Crystal  Space group  Case  Functional  Result
tetragonal La2Ru2GeSi  P4mm, tetragonal  -  DFT (LDA)  density of electronic states g(E) within roughly 0.2 eV on either side of the Fermi level 0.749 states/eV per atom
cubic aluminum monotelluride  Fm-3m, cubic  uniaxial [001] strain of -1.5%  DFT-PBEsol  minimum optical phonon frequency ω_min at the Γ point (imaginary modes negative) 140.6 cm^-1
orthorhombic MgZn3Se4  Pmm2, orthorhombic  -  DD-PBE0  computed band gap 2.74 eV
Eu2NiMnO6 double perovskite  -  -  r2SCAN+U  Eu 5d electron count per atom (filled states) 1.1; DOS-weighted average of E − E_VBM over occupied Eu 5d states -3.38 eV; Eu 4f electron count per atom (filled states) 6.2; DOS-weighted average of E − E_VBM over occupied Eu 4f states -1.17 eV; Ni 3d electron count per atom (filled states) 8.2; DOS-weighted average of E − E_VBM over occupied Ni 3d states -2.97 eV
Ge3O4  P42/mbc  interstitial H  r2SCAN with HSE06 band edges  E_ZPL (electron capture, initial charge 0) 1.67 eV; Franck–Condon relaxation energy on electron trapping by the 0 charge state 0.96 eV; average phonon energy ⟨ħω⟩ for electron trapping at a defect of charge 0 73 meV; lower bound on the HR factor for electron capture at charge 0 13.2; classical energy barrier to non-radiative electron capture by the defect in charge state 0 0.13 eV; photoluminescence peak energy for radiative recombination of a conduction-band electron with the defect in charge state 0 0.71 eV
SrMnOSe  P21/m  -  DFT-r2SCAN  √⟨u²⟩ per Cartesian component for Sr at 0 K 0.045 Å; √⟨u²⟩ per Cartesian component for Mn at 0 K 0.049 Å; √⟨u²⟩ per Cartesian component for O at 0 K 0.061 Å; √⟨u²⟩ per Cartesian component for Se at 0 K 0.047 Å
Rb2GeB4O9  P21  (100) surface, ending in O over O, from the bulk band edges  DFT-HSE06  CBM depth below vacuum 0.78 eV
tetragonal Al2GeSe  I-42d, tetragonal  point defect Ge(i), at the allowed chemical potentials that minimize its formation energy  r2SCAN with HSE06 band edges  defect formation energy ΔH_D,q (q = +3, E_F = E_V) 1.54 eV; defect formation energy ΔH_D,q (q = +2, E_F = E_V) 1.20 eV; defect formation energy ΔH_D,q (q = +1, E_F = E_V) 1.93 eV; defect formation energy ΔH_D,q (q = 0, E_F = E_V) 2.95 eV; defect formation energy ΔH_D,q (q = -1, E_F = E_V) 4.76 eV; defect formation energy ΔH_D,q (q = -2, E_F = E_V) 6.27 eV
triclinic Mg4Pd7Au  P-1, triclinic  -  DFT-r2SCAN  mean Bader atomic volume of magnesium 5.6 Å3; mean Bader atomic volume of palladium 20.9 Å3; mean Bader atomic volume of gold 19.4 Å3
tetragonal CaRu2GeP (101)  I4mm, tetragonal  Ca-terminated, with Ru beneath  DFT-r2SCAN  workfunction 2.75 eV
monoclinic Li3NpSe4  P2/c, monoclinic  -  DFT-r2SCAN  NN Np–Se separation 2.67 Å; NN Li–Se separation 2.72 Å
CuPt-type InAlP2  -  P = 6 GPa  rSCAN  volume per atom 21.5 Å3/atom